First-principles data

zinc cadmium sulfide (Zn₃Cd₅S₈) (Pm, no. 6)
functional: PET-OMAD-S (machine-learned potential)
unit cell volume: 360.5 Å³
number of atoms in the cell: 16
volume per atom: 22.53 Å³

Ta-Co-Ni-Al compound Ta₂Co₅NiAl₄ (I4/mmm, no. 139)
functional: GGA-PBEsol
unit cell volume (Z = 2): 290.7 Å³

Sc-Mg-In compound Sc₅MgIn₃ (P6₃/mcm, no. 193)
functional: GGA-PBEsol
unit cell volume (Z = 2): 397.1 Å³
volume per atom: 22.06 Å³

Co6BSi2 (P-62m)
functional: r²SCAN
remark: doubtful
unit cell volume: 90.66 Å³
number of formula units Z: 1
volume per atom: 10.07 Å³

Mn-Fe-Ga compound MnFe₃Ga₄ (P4/mmm, no. 123)
functional: GGA-PBEsol
unit cell volume (Z = 1): 94.66 Å³

vanadium tungsten nitride (VWN₂) (Imm2, no. 44)
functional: GGA-PBE
unit cell volume (Z = 2): 76.08 Å³

cesium gold bromide (Cs₃AuBr₂) (I4/mmm, no. 139)
functional: r²SCAN
unit cell volume (Z = 2): 584.4 Å³
volume per atom: 48.70 Å³

InCrO2 (C2/m)
functional: MACE-MPA-0 (machine-learned potential)
unit cell volume (Z = 2): 107.6 Å³

Mn-Ga compound MnGa₄ (Im3̄m, no. 229)
functional: PBE+rVV10L
unit cell volume: 173.6 Å³
number of formula units Z: 2

CeRhIn5 (P4/mmm)
functional: vdW-DF2
unit cell volume: 189.3 Å³
number of atoms in the cell: 7

antiperovskite Er₃TlC
functional: r²SCAN
unit cell volume (Z = 1): 112.8 Å³
volume per atom: 22.55 Å³

scandium yttrium oxide (Sc₃YO₆) (P3m1, no. 156)
functional: r²SCAN
unit cell volume (Z = 1): 116.4 Å³

Mn-Ag compound Mn₃Ag₁₁ (C2/m, no. 12)
functional: SevenNet-l3i5 (machine-learned potential)
unit cell volume: 489.1 Å³
number of formula units Z: 2

Ti3ZnO (Cmcm)
functional: r²SCAN+rVV10
unit cell volume: 265.6 Å³
number of formula units Z: 4
volume per atom: 13.28 Å³

Ag-Al compound Ag₃Al₄ (I4/mmm, no. 139)
functional: PET-OMAD-S (machine-learned potential)
unit cell volume (Z = 2): 227.5 Å³
volume per atom: 16.25 Å³

ytterbium palladium silicide (YbPd₂Si) (Pnma, no. 62)
functional: PET-OMat-S (machine-learned potential)
unit cell volume (Z = 4): 276.3 Å³
volume per atom: 17.27 Å³

hR6-calcium disilicide
functional: MACE-MPA-0 (machine-learned potential)
unit cell volume (hexagonal axes, 18 atoms): 389.5 Å³

Ni2CoCu5Al8 (Amm2)
functional: MACE-MPA-0 (machine-learned potential)
unit cell volume: 403.6 Å³
number of formula units Z: 2

Mo-Pt compound MoPt₃ (Pmmm, no. 47)
functional: GGA-PBEsol
unit cell volume (4 atoms): 59.74 Å³

magnesium vanadium oxide (Mg₄VO₅) (I4/m, no. 87)
functional: r²SCAN+U
unit cell volume: 189.8 Å³
number of formula units Z: 2

vanadium platinum silicide (VPt₄Si₅) (P3m1, no. 156)
functional: r²SCAN+SOC
unit cell volume (Z = 1): 160.5 Å³

Ho3Ta5Os8 (Pm-3m)
functional: r²SCAN
unit cell volume (16 atoms): 270.6 Å³

CdHg₂STe₂ (P3m1, no. 156)
functional: PET-MAD-S 1.6 (machine-learned potential)
unit cell volume: 192.3 Å³
number of atoms in the cell: 6

magnesium mercury telluride (MgHg₄Te₅) (R3m, no. 160)
functional: PET-MAD-S 1.6 (machine-learned potential)
unit cell volume (hexagonal axes): 1055 Å³
number of atoms in the cell: 30
volume per atom: 35.18 Å³